{"compound": "monoclinic Sn2Zn2AsP3", "space_group": "C2", "method": "HSE06 + spin-orbit coupling", "thermopower of the undoped material at 900 K assuming DOS-proportional scattering [μV K⁻¹]": -749}
{"compound": "orthorhombic AlLa3Se6", "space_group": "Cmc21", "method": "r²SCAN+rVV10", "remark": "without LO-TO splitting", "highest phonon wavenumber at q = 0 (without LO–TO splitting) [1/cm]": 372}
{"compound": "CaYNi8C2", "space_group": "P6/mmm", "method": "r²SCAN", "shortest Ni–C distance [angstrom]": 1.94, "first-neighbor distance r(Ni–Ni) [angstrom]": 2.49, "shortest Ca–Ni distance [angstrom]": 2.81, "shortest Y–Ni distance [angstrom]": 2.88}
{"compound": "cubic Ca4Ag3CsF12", "space_group": "Im-3", "method": "HSE", "calculated direct band gap [eV]": 4.53, "calculated band gap with SOC [eV]": 4.42}
{"compound": "monoclinic Sn2PbTe2Se", "space_group": "C2", "method": "HISS+SOC", "calculated band gap [eV]": 0.35}
{"compound": "tetragonal Ga2CuAsTe2", "space_group": "I-4m2", "system": "vacancy on the Te sublattice, Δμ at the growth limit of lowest defect ΔHf", "method": "r²SCAN+rVV10 with HSE06 band edges", "remark": "further charges may be stable", "E_f(q = -1, EF = E_VBM) [eV]": 3.22, "E_f(q = -2, EF = E_VBM) [eV]": 3.42, "E_f(q = -3, EF = E_VBM) [eV]": 4.84}
{"compound": "monoclinic FeSe2O6", "space_group": "P21/c", "method": "r²SCAN+U", "Fe-site Vzz [×10²¹ V/m²]": 1.04, "η of the EFG at Fe": 0.09, "Se-site Vzz [×10²¹ V/m²]": -34.6, "η of the EFG at Se": 0.15}
{"compound": "trigonal Co9Ta2Si", "space_group": "P-3m1", "system": "(20-21) face", "method": "r²SCAN", "E_vac − EF [eV]": 4.89}
{"compound": "hexagonal Al3PtY3Si2", "space_group": "P-62m", "method": "r²SCAN", "Y-site Vzz [×10²¹ V/m²]": -1.31, "η of the EFG at Y": 0.95, "Al-site Vzz [×10²¹ V/m²]": -1.71, "η of the EFG at Al": 0.26, "abs(CQ) for Al [MHz]": 6.08, "maximum aluminum nuclear quadrupole resonance (NQR) frequency [MHz]": 1.80}
{"compound": "SrZrSi3O9", "space_group": "P-6c2", "system": "electrons", "method": "r²SCAN + spin-orbit coupling", "Seebeck coefficient α for a doping density of 1e+18/cm³ at 900 K [μV K⁻¹]": -738, "Seebeck coefficient α for a doping density of 1e+19/cm³ at 900 K [μV K⁻¹]": -541, "Seebeck coefficient α for a doping density of 1e+20/cm³ at 900 K [μV K⁻¹]": -348, "Seebeck coefficient α for a doping density of 1e+21/cm³ at 900 K [μV K⁻¹]": -183}
{"compound": "Pd9PtAl2", "space_group": "P4/mmm", "method": "r²SCAN", "unscreened plasma frequency [eV]": 3.80, "rms Fermi velocity ⟨v_F²⟩^(1/2) [×10⁵ m/s]": 3.24, "bulk resistivity × electron mean free path [×10⁻¹⁶ Ω m²]": 13.0, "min. plasma freq. [eV]": 3.39, "largest principal value of ωp [eV]": 3.98, "ρλ product along the best axis [×10⁻¹⁶ Ω m²]": 11.7}
{"compound": "orthorhombic PrSi2P6", "space_group": "Cmc21", "method": "r²SCAN", "remark": "4f levels left out", "hull distance [meV/atom]": 0.0, "density ρ [g/cm³]": 3.41}
{"compound": "Ca2ZnGe2O7", "space_group": "P-421m", "method": "r²SCAN", "me* (∥ ab) [m₀]": 0.43, "electron m* (∥ c) [m₀]": 0.43}
{"compound": "orthorhombic CuBiLa2Se5", "space_group": "Cmc21", "method": "r²SCAN + spin-orbit coupling", "VB spin splitting [meV]": 7, "valence-band spin-splitting constant [eV Å]": 0.06, "conduction-electron spin splitting [meV]": 410}
{"compound": "orthorhombic V3MgO7", "space_group": "Pnma", "method": "r²SCAN+U", "maximum sphere-projected spin moment [Bohr magnetons]": 0.72, "avg. spin splitting (VBM − 1 eV to VBM) [eV]": 0.000, "avg. spin splitting (CBM to CBM + 1 eV) [eV]": 0.003, "energy difference E_non-AM − EAM between the most stable non-altermagnetic and altermagnetic orders [meV per magnetic atom]": 0.0}
{"compound": "trigonal Pt2TlSe3", "space_group": "P-3m1", "method": "r²SCAN", "density ρ [g/cm³]": 9.51, "energy relative to competing phases [meV/atom]": -61, "E_coh [eV atom⁻¹]": 4.03}